Calculated properties

According to r2SCAN+rVV10, amorphous B₆₄Si₂₂C₉N₅ (2.247 g/cc) (remark: a learned potential made the glass) has a tensile modulus of 197 GPa, an average bond distance of 1.868 Å, an energy of formation ΔEf of 0.230 eV/atom and a mean normal stress (positive in compression) of -7.2 GPa.
According to DFT-r2SCAN, Sr₂CuZn₄Ga₃ in P4̄m2, #115 has a tensile modulus of 68.0 GPa, a Poisson's coefficient ν of 0.32, a density ρ of 5.95 g/cm3 and an inverse volume compressibility of 61.9 GPa.
At the r2SCAN+rVV10 level, amorphous C₆₂Si₂₄N₁₄ (3.075 g/cc) (remark: a learned potential made the glass) shows a tensile modulus of 352 GPa, a CN_avg of 3.60, an average bond distance of 1.666 Å, an energy of formation ΔEf of 0.173 eV/atom and a mean normal stress (positive in compression) of 11 GPa.
According to r2SCAN+rVV10, amorphous Si70H11N11C8 at 2.339 g/cm³ (remark: a learned potential made the glass) has a tensile modulus of 125.490 GPa, an average bond distance of 2.167 Å, an energy of formation ΔEf of 0.012 eV/atom and a mean normal stress (positive in compression) of -1.350 GPa.
At the r2SCAN+rVV10 level, amorphous Si₄₇N₄₃O₁₀ (at.%, 2.589 g/cc) (remark: a learned potential made the glass) shows a tensile modulus of 179 GPa, an average bond distance of 1.807 Å, an energy of formation ΔEf of -1.15 eV/atom and a mean normal stress (positive in compression) of -4.8 GPa.
According to r2SCAN+rVV10, amorphous H₅₀Si₃₃C₁₂N₅ (2.086 g/cc) (remark: a learned potential made the glass) has a tensile modulus of 85.8 GPa, an average bond distance of 1.971 Å, an energy of formation ΔEf of -0.0286 eV/atom and a mean normal stress (positive in compression) of 6.3 GPa.